Calculated properties

According to r2SCAN+rVV10, In2Al4As6H (#1) has a total magnetic moment of 0.00 μB per formula unit.
According to r2SCAN+rVV10, Sc2TaS5 (#2) has a total magnetic moment of 0.00 μB per formula unit.
According to r2SCAN, MnPd2Au (#225) has a total spin moment of 0.00 μB/formula unit.
According to r2SCAN, EuCuP (P63/mmc) has a net moment per formula unit of 7.01 μB.
According to PBEsol, MnFe4Ga (Cmmm) has a magnetic moment per formula unit of 3.30 μB.
According to r2SCAN, GdAg2In (#225) has a magnetic moment per formula unit of 0.00 μB.
According to r2SCAN+rVV10, NaAgBi (#187) has a magnetic moment of 0.00 μB/formula unit.
According to r2SCAN+rVV10, Rb3In2Sb3 (#63) has a net magnetic moment of 0.00 μB per formula unit.
According to r2SCAN+rVV10, RbAlTiO4 (#11) has a total magnetic moment of 0.00 μB/formula unit.
According to r2SCAN, Ni2Ta9S6 (P-62m) has a total spin moment of 0.00 μB/formula unit.
According to TM, Fe4IrNiSi2 (P-4m2) has a magnetic moment of 9.64 μB per formula unit.
According to PBEsol+SOC, RbAgRuCl6 (#149) (remark: another spin order may be lower) has a net magnetic moment of 1.99 μB/formula unit.
According to r2SCAN, beta-Mn2V2O7 (C2/m) has a net magnetic moment of 10.00 μB per formula unit.
According to LDA, CaMnS3 (#186) (remark: another spin order may be lower) has a magnetic moment per formula unit of 2.89 μB.
At the HSE06 level, ReNb2S2Se4 (P3m1) (remark: another spin order may be lower) shows a net magnetic moment of 1.28 μB per formula unit.
At the r2SCAN+rVV10 level, CsNaLu2Te4 (Cmcm) shows a net magnetic moment of 0.00 μB per formula unit.
At the r2SCAN level, FeRhCu (#107) shows a total magnetization per formula unit of 4.01 μ_B.
According to r2SCAN+U, CrTcF7 (#65) has a total magnetization per formula unit of 0.00 μ_B.
According to r2SCAN, AgAuGa2O4 (#160) has a net moment per formula unit of 0.00 μB.
At the PBE level, TiPt2 (#181) shows a net magnetic moment of 0.00 μB per formula unit.
According to r2SCAN, CdCo2Zn7O10 (P3m1) (remark: another spin order may be lower) has a net magnetic moment of 6.04 μB/formula unit.
At the r2SCAN level, La5AsS4 (#71) shows a net moment per formula unit of 0.00 μB.
According to PBE, MnCoNi6 (#25) (remark: another spin order may be lower) has a total spin moment of 8.45 μB/formula unit.
According to r2SCAN+rVV10, Sc2Se2S (#70) has a magnetic moment of 0.00 μB per formula unit.
At the r2SCAN level, Sc3IrO (#63) shows a total magnetic moment of 0.00 μB per formula unit.
At the r2SCAN+U level, Sc2V4O9 (#13) shows a net moment per formula unit of 0.00 μB.
According to PBEsol, Cr3Ir13 (#38) (remark: doubtful; another spin order may be lower) has a net magnetic moment of 0.61 μB/formula unit.
According to r2SCAN, scandium tantalate (#36) has a magnetic moment per formula unit of 0.00 μB.
According to r2SCAN, Ag8Mg3PtGa4F28 (#1) has a net moment of 0.00 μB/formula unit.
According to PBEsol, FeCoSn2 (#10) (remark: other calculations of this phase find no net moment) has a magnetic moment of 1.44 μB/formula unit.
According to PBE, NiAs-type CrSb (P63/mmc) (remark: other calculations of this phase find no net moment) has a total spin moment of 2.79 μB per formula unit.
At the mBJ level, MoBiF6 (R-3) shows a total spin moment of 3.00 μB/formula unit.